AgCdCs4SbSn (Cm) by r²SCAN+rVV10 → G-modulus 6 GPa, modulus of elasticity 15 GPa
CS5Zr5 (C2/m) by r2SCAN meta-GGA → G-modulus 69.2 GPa, modulus of elasticity 170 GPa, lateral contraction ratio ν 0.23, ρ 5.16 g/cc, incompressibility K 105 GPa, universal anisotropy index (5G_V/G_R + K_V/K_R − 6) 0.84
B6C3Nb7 (Cmmm) by r2SCAN meta-GGA → G-modulus 214 GPa, modulus of elasticity 517 GPa
AgGdMg (P-62m) by r2SCAN meta-GGA → G-modulus 22.3 GPa, modulus of elasticity 59.4 GPa, lateral contraction ratio ν 0.33, ρ 6.69 g/cc, incompressibility K 58.8 GPa, universal anisotropy index (5G_V/G_R + K_V/K_R − 6) 0.82
Al3Hf2NiRh2Zr (Amm2) by r2SCAN meta-GGA → G-modulus 63.0 GPa, modulus of elasticity 167 GPa, lateral contraction ratio ν 0.33, ρ 8.89 g/cc, incompressibility K 162 GPa, universal anisotropy index (5G_V/G_R + K_V/K_R − 6) 1.6
AlFe2MnO12Y4 (P2_1/c) by r2SCAN meta-GGA → G-modulus 89 GPa, modulus of elasticity 232 GPa
TiAsSe (Immm) by r2SCAN meta-GGA → G-modulus 73.5 GPa, modulus of elasticity 178 GPa, lateral contraction ratio ν 0.21, ρ 6.19 g/cc, incompressibility K 102 GPa, universal anisotropy index (5G_V/G_R + K_V/K_R − 6) 0.47
FePd2Te2 (P21/m) by r2SCAN meta-GGA → G-modulus 23 GPa, modulus of elasticity 61 GPa
AlMo16S20Se12Ti4 (P-43m) by r2SCAN meta-GGA → G-modulus 36 GPa, modulus of elasticity 95 GPa
La6SiSb2S3 (C2/m) by r²SCAN+rVV10 → G-modulus 38.8 GPa, modulus of elasticity 97.7 GPa, lateral contraction ratio ν 0.26, ρ 5.67 g/cc, incompressibility K 68.1 GPa, universal anisotropy index (5G_V/G_R + K_V/K_R − 6) 1.3
Cd2Te3Zn (Cc) by r2SCAN meta-GGA → G-modulus 17 GPa, modulus of elasticity 45 GPa
AuCu2Pd5 (I4/mmm) by r2SCAN meta-GGA → G-modulus 49.2 GPa, modulus of elasticity 135 GPa, lateral contraction ratio ν 0.37, ρ 12.3 g/cc, incompressibility K 176 GPa, universal anisotropy index (5G_V/G_R + K_V/K_R − 6) 1.7
MoO10TiV2 (Pc) by r²SCAN+rVV10 → G-modulus 34 GPa, modulus of elasticity 82 GPa
CoHfRh4Zn2 (P4/mmm) by r2SCAN meta-GGA → G-modulus 79.0 GPa, modulus of elasticity 210 GPa, lateral contraction ratio ν 0.33, ρ 11.5 g/cc, incompressibility K 203 GPa, universal anisotropy index (5G_V/G_R + K_V/K_R − 6) 0.74
antifluorite potassium oxide by r2SCAN meta-GGA → G-modulus 14.8 GPa, modulus of elasticity 38.7 GPa, lateral contraction ratio ν 0.30, ρ 2.43 g/cc, incompressibility K 32.5 GPa, universal anisotropy index (5G_V/G_R + K_V/K_R − 6) 1.2; vs observed: density = 2.32 g/cm³ (cubic, 293 K, listed as specific gravity)
La2ZnVO6 (P21/c) by r²SCAN+U → G-modulus 69.1 GPa, modulus of elasticity 182 GPa, lateral contraction ratio ν 0.31, ρ 6.69 g/cc, incompressibility K 161 GPa, universal anisotropy index (5G_V/G_R + K_V/K_R − 6) 0.15
Cu2NiZn (Pmm2) by r2SCAN meta-GGA → G-modulus 64.3 GPa, modulus of elasticity 171 GPa, lateral contraction ratio ν 0.33, ρ 9.03 g/cc, incompressibility K 165 GPa, universal anisotropy index (5G_V/G_R + K_V/K_R − 6) 1.6
La2AgAuGe2 (P3m1) by r2SCAN meta-GGA → G-modulus 42.5 GPa, modulus of elasticity 108 GPa, lateral contraction ratio ν 0.28, ρ 8.40 g/cc, incompressibility K 76.8 GPa, universal anisotropy index (5G_V/G_R + K_V/K_R − 6) 0.33
AgBiCeS4 (Imma) by r²SCAN+rVV10 → G-modulus 15.9 GPa, modulus of elasticity 43.8 GPa, lateral contraction ratio ν 0.38, ρ 5.35 g/cc, incompressibility K 59.5 GPa, universal anisotropy index (5G_V/G_R + K_V/K_R − 6) 0.50
CaF2-type Ga2Pt by r2SCAN meta-GGA → G-modulus 24 GPa, modulus of elasticity 69 GPa